Simulation summary

Within hybrid DFT (HSE06), the H(i)-V(C) complex in diamond (carbon) is found to have a defect magnetic moment μ in the q = +1 state of 0 Bohr magnetons, a defect magnetic moment μ in the q = 0 state of 1 Bohr magnetons, a defect magnetic moment μ in the q = -1 state of 2 Bohr magnetons and a defect magnetic moment μ in the q = -2 state of 1 Bohr magnetons.